DFT results

* C4Ca3Co [C2/m, monoclinic], under biaxial strain of +0.5% in the (100) plane: PBEsol+DMFT Sommerfeld parameter γ 18.352 mJ/(mol K²)
* VNiGa [I4mm], (110) surface, 3.8 Å film: PBEsol+DMFT Sommerfeld parameter γ 22.668 mJ/(mol K²)
* PdNi2 [P-3m1]: PBEsol+DMFT Sommerfeld parameter γ 73.80 mJ/(mol K²)
* As2NbP2V [Cm, monoclinic], cell parameters taken from TaNbAs2P2: PBEsol+DMFT Sommerfeld parameter γ 1.374 mJ/(mol K²)